First-principles data

compound; space group; functional; result
SnGe3; P-4m2, No. 115; DFT (r2SCAN); "unit cell volume 103.1 Å³; number of formula units Z 1"
PtFeSb6; C2/m, No. 12; r²SCAN+rVV10; "cell volume 779.5 Å³; number of formula units Z 4; volume per atom 24.36 Å³"
BeInN; P21/c, No. 14; PET-MAD-S 1.6 (machine-learned potential); "unit cell volume 164.3 Å³; number of atoms in the cell 12; volume per atom 13.69 Å³"
Pb2O3; P21/c, No. 14; r²SCAN+D3; conventional cell volume (20 atoms) 308.0 Å³